Calculated properties

Calculations on Ba₂TeSe₃ in Immm with r²SCAN+rVV10 yield an electronic DOS at the Fermi energy of 0.15 per eV per atom.
Calculations on Ba₂Al₃ in C2/c with r²SCAN yield an electronic DOS at the Fermi energy of 0.46 per eV per atom.
With r²SCAN, we obtain for Ca₄MgAu₅ in P4/mmm an electronic DOS at the Fermi energy of 0.60 per eV per atom.
Calculations on TiCrAl in Amm2 with r²SCAN yield an electronic DOS at the Fermi energy of 0.63 per eV per atom.
With r²SCAN+rVV10, we obtain for In₃SnBi₄ in C2/m an electronic DOS at the Fermi energy of 0.47 per eV per atom.
Calculations on Ti₄Pt₅Al in P4/mmm with r²SCAN yield an electronic DOS at the Fermi energy of 0.70 per eV per atom.
With r²SCAN, we obtain for YSc₂Cu₄Ge₂Si₂ in Immm an electronic DOS at the Fermi energy of 0.19 per eV per atom.
Calculations on SrLa4Pd4 in I4/m with r²SCAN yield an electronic DOS at the Fermi energy of 0.62 per eV per atom.
Calculations on La10Sn4O3 in I4/mmm with r²SCAN yield an electronic DOS at the Fermi energy of 0.87 per eV per atom.
With r²SCAN+U+rVV10, we obtain for CuPt₃O₈ in R3̄m an electronic DOS at the Fermi energy of 0.010 per eV per atom.
With r²SCAN, we obtain for PdCu14Ge in Amm2 an electronic DOS at the Fermi energy of 0.32 per eV per atom.
With r²SCAN, we obtain for CaNi₂Sn in Pmma an electronic DOS at the Fermi energy of 0.78 per eV per atom.
Calculations on Hf₂ZrIn₃ in Cmmm with r²SCAN yield an electronic DOS at the Fermi energy of 0.56 per eV per atom.
With r²SCAN, we obtain for YPd3AuB in P6/mmm an electronic DOS at the Fermi energy of 0.37 per eV per atom.
With r²SCAN+rVV10, we obtain for SrAuSb in P6₃/mmc an electronic DOS at the Fermi energy of 0.028 per eV per atom.
With r²SCAN, we obtain for Mg₂Cu₃Ga₄ in Fmmm an electronic DOS at the Fermi energy of 0.35 per eV per atom.